Q: What does PBEsol+DMFT give for D019 Ti3Sn?
A: The electronic heat capacity coefficient γ is 15.032 mJ/(mol K²).

Q: What does PBEsol+DMFT give for Ti2Se3Te (P-6m2)?
A: The electronic heat capacity coefficient γ is 5.172 mJ/(mol K²).

Q: What does PBEsol+DMFT give for VP (vanadium phosphide) (P-6m2)?
A: The electronic heat capacity coefficient γ is 1.600 mJ/(mol K²).

Q: What does PBEsol+DMFT give for Pt5Ni (Amm2)?
A: The electronic heat capacity coefficient γ is 32.652 mJ/(mol K²).

Q: What does PBEsol+DMFT give for the (001) facet of Ti2W2C3 (C2/m) (5.1 Å film)?
A: The electronic heat capacity coefficient γ is 12.971 mJ/(mol K²).

Q: What does PBEsol+DMFT give for Ta3Fe2Cu (P4/mmm)?
A: The electronic heat capacity coefficient γ is 34.236 mJ/(mol K²).

Task: estimate the PBEsol+DMFT result for perovskite lanthanum titanium trioxide (LaTiO3) (Pnma) (-0.8% uniaxial strain along [001]).
Answer: electronic heat capacity coefficient γ 12.405 mJ/(mol K²)

Q: What does PBEsol+DMFT give for RuIn2 (P4/mmm)?
A: The electronic heat capacity coefficient γ is 3.471 mJ/(mol K²).

Q: What does PBEsol+DMFT give for CsCo2S2 (I4/mmm)?
A: The electronic heat capacity coefficient γ is 23.410 mJ/(mol K²).

Task: estimate the PBEsol+DMFT result for YTi2Ru3 (P4/mmm).
Answer: electronic heat capacity coefficient γ 5.574 mJ/(mol K²)

Q: What does PBEsol+DMFT give for RuTiAl (I4mm)?
A: The electronic heat capacity coefficient γ is 17.745 mJ/(mol K²).

Q: What does PBEsol+DMFT give for VAl3 (vanadium trialuminide) (Pm-3m) (at 12 GPa)?
A: The electronic heat capacity coefficient γ is 10.780 mJ/(mol K²).

Q: What does PBEsol+DMFT give for VTi5C6 (C2/m) (+1.5% biaxial strain in the (100) plane)?
A: The electronic heat capacity coefficient γ is 8.34 mJ/(mol K²).

Task: estimate the PBEsol+DMFT result for the (100) facet of VRh2Ga (I4/mmm) (3.9 Å film).
Answer: electronic heat capacity coefficient γ 29.732 mJ/(mol K²)

Task: estimate the PBEsol+DMFT result for Co2Ag2CuNi (C2/m).
Answer: electronic heat capacity coefficient γ 118.32 mJ/(mol K²)

Q: What does PBEsol+DMFT give for PtNi2Cu3 (Pm)?
A: The electronic heat capacity coefficient γ is 18.210 mJ/(mol K²).

Q: What does PBEsol+DMFT give for VPt3 (Pm-3m) (at 3 GPa)?
A: The electronic heat capacity coefficient γ is 39.132 mJ/(mol K²).

Task: estimate the PBEsol+DMFT result for Ti5Co6Cu (Immm).
Answer: electronic heat capacity coefficient γ 35.52 mJ/(mol K²)

Q: What does PBEsol+DMFT give for BaPdN (P4_2/mmc)?
A: The electronic heat capacity coefficient γ is 3.333 mJ/(mol K²).

Q: What does PBEsol+DMFT give for Ti3VRu2Si4 (Amm2) (+3% uniaxial strain along [010], other dimensions held)?
A: The electronic heat capacity coefficient γ is 35.46 mJ/(mol K²).

Task: estimate the PBEsol+DMFT result for RuCo3Cu (R3m).
Answer: electronic heat capacity coefficient γ 39.700 mJ/(mol K²)

Task: estimate the PBEsol+DMFT result for Mo2P3 (Amm2).
Answer: electronic heat capacity coefficient γ 2.820 mJ/(mol K²)

Q: What does PBEsol+DMFT give for Zr4NiSn (I422) (on the lattice of Zr4NiGe)?
A: The electronic heat capacity coefficient γ is 14.940 mJ/(mol K²).

Q: What does PBEsol+DMFT give for WNbS2Se2 (Amm2)?
A: The electronic heat capacity coefficient γ is 7.968 mJ/(mol K²).